DFT results

monoclinic AlNbO4 / MACE-MPA-0 (machine-learned potential) / unit cell volume (24 atoms): 295.4 Å³
Al3C6Mn4Mo2Ti3 (space group Cmcm) / r²SCAN / unit-cell volume (72 atoms): 809.3 Å³
fcc Fe (space group Fm-3m) / PBE (remark: not the ground state; doubtful) / unit cell volume (4 atoms): 42.12 Å³ / volume per atom: 10.53 Å³
BrZr (space group R-3m) / r2SCAN+D4 / unit-cell volume (hexagonal axes): 306.4 Å³ / number of atoms in the cell: 12
Be3Hg2ZnTe6 (space group P3m1) / MS0 / unit cell volume (Z = 1): 326.1 Å³
Pt2Zn4InSi (space group P-6m2) / PBEsol / volume of the unit cell: 128.8 Å³ / number of atoms in the cell: 8
S2Se2TaW (space group P-6m2) / optB88-vdW / unit-cell volume (6 atoms): 123.5 Å³
RbNaZnO2 (space group C2/m) / r²SCAN / cell volume (Z = 4): 314.5 Å³
Ga2NAs (space group P3m1) / PBEsol / conventional cell volume: 132.9 Å³ / number of atoms in the cell: 8
Mg4BiSbN6 (space group Cm) / PBEsol / unit cell volume (24 atoms): 335.4 Å³
BaNbO3 (space group R-3m) / PBE / cell volume V (hexagonal axes): 211.2 Å³ / number of atoms in the cell: 15
Pb8Se5S (space group C2/m) / r²SCAN / volume of the conventional unit cell (28 atoms): 827.8 Å³ / volume per atom: 29.56 Å³
GePbSi2C3Sn (space group Cm) / HSE06 / cell volume V: 250.9 Å³ / number of atoms in the cell: 16
AlF6Na3 (space group I4/mmm) / PBEsol / volume of the unit cell (20 atoms): 287.6 Å³
O2SrZn (space group Pnma) / r²SCAN / unit-cell volume: 220.0 Å³ / number of atoms in the cell: 16 / volume per atom: 13.75 Å³
C3Ta2Y2 (space group C2/m) / r²SCAN / conventional cell volume: 217.7 Å³ / number of formula units Z: 2
Sb5Te4 (space group P-3m1) / vdW-DF-cx / unit-cell volume (9 atoms): 279.6 Å³
AsB2Sb (space group R3m) / PBEsol / cell volume V (hexagonal axes, 12 atoms): 189.5 Å³ / volume per atom: 15.79 Å³
LiTi (space group P4/nmm) / PBEsol / unit cell volume (4 atoms): 71.93 Å³ / volume per atom: 17.98 Å³
α-Sn (space group Fd-3m) / rSCAN / unit cell volume (8 atoms): 283.8 Å³
Al15CuMg8O32 (space group R-3m) / PBE0 / cell volume (hexagonal axes): 1588 Å³ / number of formula units Z: 3 / volume per atom: 9.450 Å³
ScCdGa (space group P-6m2) / r²SCAN / volume of the unit cell (Z = 1): 58.84 Å³
Cr2Rh3 (space group I4/mmm) / PET-OMat-S (machine-learned potential) / volume of the unit cell: 137.8 Å³ / number of formula units Z: 2 / volume per atom: 13.78 Å³
GeLaPd (space group P63/mmc) / r²SCAN / cell volume: 138.9 Å³ / number of formula units Z: 2